Calculated properties

Compound, Space group, Functional, Volume-normalised absorption cross-section of a small spherical particle in water over 400–700 nm [μm²/μm³], Volume-normalised absorption cross-section of a small spherical particle in water over 700–1350 nm [μm²/μm³]
ScCu3Zn9, "C2/m, monoclinic", r²SCAN, 15, 3.7